- Sr$_6$CaHfB$_6$O$_{18}$ (R$\bar{3}$), interstitial hydrogen ($\mathrm{H_{i}}$), in the growth that favours it most: r²SCAN with HSE06 band edges formation energy with the Fermi level at midgap 1.56 eV